Task: estimate the r²SCAN+rVV10 result for amorphous Ge–Sb–Te–Se (10 at.% Ge, 11 at.% Sb, 12 at.% Te and 67 at.% Se) (remark: a learned potential made the glass; its conductivities tend to be high).
Answer: Cahill-Pohl lower limit to the thermal conductivity at 300 K 0.24 W/m·K, high-temperature minimum thermal conductivity (Cahill model) 0.25 W/m·K, longitudinal acoustic (LA) sound velocity vLA 2.12 km s⁻¹ and transverse acoustic velocity 1.14 km s⁻¹

Q: What does r²SCAN+rVV10 give for amorphous NaAlSiMgOx (Na:Al:Si:Mg = 34:31:20:15) (remark: a learned potential made the glass)?
A: The Cahill-Pohl lower limit to the thermal conductivity at 300 K is 1.1 W/m·K, the high-temperature minimum thermal conductivity (Cahill model) is 1.3 W/m·K, the longitudinal acoustic (LA) sound velocity vLA is 5.83 km s⁻¹ and the transverse acoustic velocity is 3.33 km s⁻¹.

Q: What does r²SCAN+rVV10 give for amorphous TiLaOx (Ti:La = 61:39) (remark: a learned potential made the glass)?
A: The Cahill-Pohl lower limit to the thermal conductivity at 300 K is 0.97 W/m·K, the high-temperature minimum thermal conductivity (Cahill model) is 1.1 W/m·K, the longitudinal acoustic (LA) sound velocity vLA is 5.48 km s⁻¹ and the transverse acoustic velocity is 2.79 km s⁻¹.

Q: What does r²SCAN+rVV10 give for amorphous germanium titanium oxide (Ti/(Ge+Ti) = 0.32) (remark: a learned potential made the glass)?
A: The Cahill-Pohl lower limit to the thermal conductivity at 300 K is 0.82 W/m·K, the high-temperature minimum thermal conductivity (Cahill model) is 0.89 W/m·K, the longitudinal acoustic (LA) sound velocity vLA is 4.39 km s⁻¹ and the transverse acoustic velocity is 2.50 km s⁻¹.